Simulation summary

compound & space group & functional & result \\
\hline
Sr$_{4}$GaBi$_{4}$ & P4$_{2}$/nmc, no. 137 & r2SCAN+rVV10 & bare plasma frequency ω$_{pl}$ 1.82 eV; √⟨v_F²⟩ 3.16 ×10⁵ m/s; λ × ρ$_{0}$ 51.8 ×10⁻¹⁶ Ω m²; ħω_p,min 1.79 eV; ω$_{p}$,max 1.83 eV; ρλ product along the best axis 51.4 ×10⁻¹⁶ Ω m² \\
ScRu2Sb & Fm-3m & DFT (r2SCAN) & bare plasma frequency ω$_{pl}$ 0.80 eV; √⟨v_F²⟩ 3.18 ×10⁵ m/s; λ × ρ$_{0}$ 351 ×10⁻¹⁶ Ω m² \\
In$_{2}$Sn$_{5}$ & Immm, no. 71 & DFT (r2SCAN) & bare plasma frequency ω$_{pl}$ 7.43 eV; √⟨v_F²⟩ 10.7 ×10⁵ m/s; λ × ρ$_{0}$ 10.3 ×10⁻¹⁶ Ω m²; ħω_p,min 6.42 eV; ω$_{p}$,max 7.98 eV; ρλ product along the best axis 8.81 ×10⁻¹⁶ Ω m² \\
Sr$_{2}$NiSi$_{2}$ & C2/m, no. 12 & DFT (r2SCAN) & bare plasma frequency ω$_{pl}$ 3.28 eV; √⟨v_F²⟩ 4.16 ×10⁵ m/s; λ × ρ$_{0}$ 20.9 ×10⁻¹⁶ Ω m²; ħω_p,min 1.72 eV; ω$_{p}$,max 4.04 eV; ρλ product along the best axis 13.0 ×10⁻¹⁶ Ω m² \\
Mn$_{2}$TiSi & P4/mmm, no. 123 & DFT (r2SCAN) & bare plasma frequency ω$_{pl}$ 4.14 eV; √⟨v_F²⟩ 3.61 ×10⁵ m/s; λ × ρ$_{0}$ 11.6 ×10⁻¹⁶ Ω m²; ħω_p,min 3.29 eV; ω$_{p}$,max 5.46 eV; ρλ product along the best axis 8.45 ×10⁻¹⁶ Ω m² \\
Y$_{6}$Mg$_{5}$Sb & Cmmm, no. 65 & DFT (r2SCAN) & bare plasma frequency ω$_{pl}$ 2.35 eV; √⟨v_F²⟩ 2.76 ×10⁵ m/s; λ × ρ$_{0}$ 26.3 ×10⁻¹⁶ Ω m²; ħω_p,min 1.92 eV; ω$_{p}$,max 2.69 eV; ρλ product along the best axis 20.3 ×10⁻¹⁶ Ω m² \\
LaAuZnGe2 & I-4m2 & DFT (r2SCAN) & bare plasma frequency ω$_{pl}$ 3.67 eV; √⟨v_F²⟩ 6.43 ×10⁵ m/s; λ × ρ$_{0}$ 25.5 ×10⁻¹⁶ Ω m²; ħω_p,min 3.19 eV; ω$_{p}$,max 3.89 eV; ρλ product along the best axis 23.6 ×10⁻¹⁶ Ω m² \\
Ti$_{4}$PdAl & P4/mmm, no. 123 & DFT (r2SCAN) & bare plasma frequency ω$_{pl}$ 3.94 eV; √⟨v_F²⟩ 3.94 ×10⁵ m/s; λ × ρ$_{0}$ 13.0 ×10⁻¹⁶ Ω m²; ħω_p,min 2.63 eV; ω$_{p}$,max 4.45 eV; ρλ product along the best axis 10.3 ×10⁻¹⁶ Ω m² \\
V$_{4}$MoMn & P4/mmm, no. 123 & DFT (r2SCAN) & bare plasma frequency ω$_{pl}$ 4.87 eV; √⟨v_F²⟩ 3.64 ×10⁵ m/s; λ × ρ$_{0}$ 8.55 ×10⁻¹⁶ Ω m²; ħω_p,min 2.67 eV; ω$_{p}$,max 5.66 eV; ρλ product along the best axis 6.31 ×10⁻¹⁶ Ω m² \\
ScNi$_{2}$P$_{2}$ & I4/mmm, no. 139 & DFT (r2SCAN) & bare plasma frequency ω$_{pl}$ 4.07 eV; √⟨v_F²⟩ 5.47 ×10⁵ m/s; λ × ρ$_{0}$ 16.5 ×10⁻¹⁶ Ω m²; ħω_p,min 3.89 eV; ω$_{p}$,max 4.41 eV; ρλ product along the best axis 14.0 ×10⁻¹⁶ Ω m² \\
La$_{2}$Ni$_{2}$Rh & Immm, no. 71 & DFT (r2SCAN) & bare plasma frequency ω$_{pl}$ 3.40 eV; √⟨v_F²⟩ 3.16 ×10⁵ m/s; λ × ρ$_{0}$ 14.9 ×10⁻¹⁶ Ω m²; ħω_p,min 2.81 eV; ω$_{p}$,max 3.98 eV; ρλ product along the best axis 11.7 ×10⁻¹⁶ Ω m² \\
Sc6GeAs2Te3 & C2/m & DFT (r2SCAN) & bare plasma frequency ω$_{pl}$ 3.42 eV; √⟨v_F²⟩ 5.20 ×10⁵ m/s; λ × ρ$_{0}$ 22.8 ×10⁻¹⁶ Ω m²; ħω_p,min 2.60 eV; ω$_{p}$,max 3.87 eV; ρλ product along the best axis 17.9 ×10⁻¹⁶ Ω m² \\
Ag3Sc3AlSe8 & R-3m & DFT (r2SCAN) & bare plasma frequency ω$_{pl}$ 2.31 eV; √⟨v_F²⟩ 4.08 ×10⁵ m/s; λ × ρ$_{0}$ 40.1 ×10⁻¹⁶ Ω m²; ħω_p,min 2.22 eV; ω$_{p}$,max 2.35 eV; ρλ product along the best axis 38.6 ×10⁻¹⁶ Ω m² \\
Pd$_{6}$Ag$_{5}$Au & C2/m, no. 12 & DFT (r2SCAN) & bare plasma frequency ω$_{pl}$ 5.63 eV; √⟨v_F²⟩ 6.15 ×10⁵ m/s; λ × ρ$_{0}$ 10.9 ×10⁻¹⁶ Ω m²; ħω_p,min 5.38 eV; ω$_{p}$,max 5.76 eV; ρλ product along the best axis 9.66 ×10⁻¹⁶ Ω m² \\
HoNiSb2 & P4/nmm & DFT (r2SCAN) & bare plasma frequency ω$_{pl}$ 4.11 eV; √⟨v_F²⟩ 5.17 ×10⁵ m/s; λ × ρ$_{0}$ 17.1 ×10⁻¹⁶ Ω m²; ħω_p,min 2.64 eV; ω$_{p}$,max 4.67 eV; ρλ product along the best axis 13.6 ×10⁻¹⁶ Ω m² \\
MnAu$_{8}$Zn$_{2}$ & C2/m, no. 12 & DFT (r2SCAN) & bare plasma frequency ω$_{pl}$ 6.31 eV; √⟨v_F²⟩ 10.2 ×10⁵ m/s; λ × ρ$_{0}$ 13.3 ×10⁻¹⁶ Ω m²; ħω_p,min 5.93 eV; ω$_{p}$,max 6.66 eV; ρλ product along the best axis 12.2 ×10⁻¹⁶ Ω m² \\
Ba$_{2}$Pt$_{3}$In$_{5}$ & Ibam, no. 72 & DFT (r2SCAN) & bare plasma frequency ω$_{pl}$ 3.33 eV; √⟨v_F²⟩ 4.68 ×10⁵ m/s; λ × ρ$_{0}$ 22.4 ×10⁻¹⁶ Ω m²; ħω_p,min 2.79 eV; ω$_{p}$,max 3.76 eV; ρλ product along the best axis 16.4 ×10⁻¹⁶ Ω m² \\
CaCo2GeC & Cmcm & DFT (r2SCAN) & bare plasma frequency ω$_{pl}$ 3.73 eV; √⟨v_F²⟩ 4.06 ×10⁵ m/s; λ × ρ$_{0}$ 15.0 ×10⁻¹⁶ Ω m²; ħω_p,min 3.41 eV; ω$_{p}$,max 3.97 eV; ρλ product along the best axis 12.5 ×10⁻¹⁶ Ω m² \\
RhZr$_{2}$Te$_{4}$ & C2/m, no. 12 & r2SCAN+rVV10 & bare plasma frequency ω$_{pl}$ 2.75 eV; √⟨v_F²⟩ 3.40 ×10⁵ m/s; λ × ρ$_{0}$ 24.8 ×10⁻¹⁶ Ω m²; ħω_p,min 2.28 eV; ω$_{p}$,max 3.27 eV; ρλ product along the best axis 18.9 ×10⁻¹⁶ Ω m² \\
CaRuGe$_{2}$ & P2$_{1}$/m, no. 11 & DFT (r2SCAN) & bare plasma frequency ω$_{pl}$ 3.65 eV; √⟨v_F²⟩ 4.95 ×10⁵ m/s; λ × ρ$_{0}$ 19.4 ×10⁻¹⁶ Ω m²; ħω_p,min 2.80 eV; ω$_{p}$,max 4.19 eV; ρλ product along the best axis 14.7 ×10⁻¹⁶ Ω m² \\
MnFe$_{3}$Rh$_{4}$ & P4/mmm, no. 123 & DFT (r2SCAN) & bare plasma frequency ω$_{pl}$ 4.99 eV; √⟨v_F²⟩ 6.24 ×10⁵ m/s; λ × ρ$_{0}$ 16.3 ×10⁻¹⁶ Ω m²; ħω_p,min 4.95 eV; ω$_{p}$,max 5.06 eV; ρλ product along the best axis 14.8 ×10⁻¹⁶ Ω m² \\
Mg4Ga2Sn3 & P-1 & DFT (r2SCAN) & bare plasma frequency ω$_{pl}$ 7.01 eV; √⟨v_F²⟩ 11.1 ×10⁵ m/s; λ × ρ$_{0}$ 11.8 ×10⁻¹⁶ Ω m²; ħω_p,min 5.87 eV; ω$_{p}$,max 7.68 eV; ρλ product along the best axis 9.97 ×10⁻¹⁶ Ω m² \\
Rh$_{2}$ZnGa$_{2}$ & P4/mbm, no. 127 & DFT (r2SCAN) & bare plasma frequency ω$_{pl}$ 5.44 eV; √⟨v_F²⟩ 6.90 ×10⁵ m/s; λ × ρ$_{0}$ 12.2 ×10⁻¹⁶ Ω m²; ħω_p,min 4.43 eV; ω$_{p}$,max 5.87 eV; ρλ product along the best axis 10.7 ×10⁻¹⁶ Ω m² \\
BaCa$_{2}$Ag$_{6}$ & P6/mmm, no. 191 & DFT (r2SCAN) & bare plasma frequency ω$_{pl}$ 4.51 eV; √⟨v_F²⟩ 7.70 ×10⁵ m/s; λ × ρ$_{0}$ 19.7 ×10⁻¹⁶ Ω m²; ħω_p,min 3.95 eV; ω$_{p}$,max 4.77 eV; ρλ product along the best axis 17.8 ×10⁻¹⁶ Ω m² \\
YPu$_{2}$I$_{6}$ & C2/m, no. 12 & r2SCAN+rVV10 & bare plasma frequency ω$_{pl}$ 1.06 eV; √⟨v_F²⟩ 1.43 ×10⁵ m/s; λ × ρ$_{0}$ 91.4 ×10⁻¹⁶ Ω m²; ħω_p,min 0.20 eV; ω$_{p}$,max 1.74 eV; ρλ product along the best axis 38.6 ×10⁻¹⁶ Ω m² \\
Sc3Cu2In4 & C2/m & DFT (r2SCAN) & bare plasma frequency ω$_{pl}$ 4.21 eV; √⟨v_F²⟩ 5.12 ×10⁵ m/s; λ × ρ$_{0}$ 15.2 ×10⁻¹⁶ Ω m²; ħω_p,min 3.66 eV; ω$_{p}$,max 5.11 eV; ρλ product along the best axis 11.7 ×10⁻¹⁶ Ω m² \\
Ba$_{2}$Pt$_{4}$AgSn$_{3}$ & P$\bar{4}$m2, no. 115 & DFT (r2SCAN) & bare plasma frequency ω$_{pl}$ 4.23 eV; √⟨v_F²⟩ 5.86 ×10⁵ m/s; λ × ρ$_{0}$ 16.5 ×10⁻¹⁶ Ω m²; ħω_p,min 3.00 eV; ω$_{p}$,max 4.73 eV; ρλ product along the best axis 13.1 ×10⁻¹⁶ Ω m² \\
Zn$_{16}$Al$_{13}$ & I$\bar{4}$3m, no. 217 & DFT (r2SCAN) & bare plasma frequency ω$_{pl}$ 5.61 eV; √⟨v_F²⟩ 8.77 ×10⁵ m/s; λ × ρ$_{0}$ 14.9 ×10⁻¹⁶ Ω m² \\
ScCo$_{6}$Ge$_{6}$ & Imm2, no. 44 & DFT (r2SCAN) & bare plasma frequency ω$_{pl}$ 2.71 eV; √⟨v_F²⟩ 3.32 ×10⁵ m/s; λ × ρ$_{0}$ 24.4 ×10⁻¹⁶ Ω m²; ħω_p,min 1.66 eV; ω$_{p}$,max 4.06 eV; ρλ product along the best axis 10.8 ×10⁻¹⁶ Ω m² \\
CaAuGa & Pnma, no. 62 & DFT (r2SCAN) & bare plasma frequency ω$_{pl}$ 4.03 eV; √⟨v_F²⟩ 5.63 ×10⁵ m/s; λ × ρ$_{0}$ 19.0 ×10⁻¹⁶ Ω m²; ħω_p,min 3.20 eV; ω$_{p}$,max 4.55 eV; ρλ product along the best axis 16.2 ×10⁻¹⁶ Ω m² \\
Pt$_{3}$Zn$_{2}$Al & Cmmm, no. 65 & DFT (r2SCAN) & bare plasma frequency ω$_{pl}$ 7.18 eV; √⟨v_F²⟩ 12.1 ×10⁵ m/s; λ × ρ$_{0}$ 12.0 ×10⁻¹⁶ Ω m²; ħω_p,min 5.85 eV; ω$_{p}$,max 9.06 eV; ρλ product along the best axis 7.64 ×10⁻¹⁶ Ω m² \\
Ba$_{2}$Zn$_{5}$In & Cmcm, no. 63 & DFT (r2SCAN) & bare plasma frequency ω$_{pl}$ 2.91 eV; √⟨v_F²⟩ 3.25 ×10⁵ m/s; λ × ρ$_{0}$ 21.8 ×10⁻¹⁶ Ω m²; ħω_p,min 2.39 eV; ω$_{p}$,max 3.50 eV; ρλ product along the best axis 15.3 ×10⁻¹⁶ Ω m² \\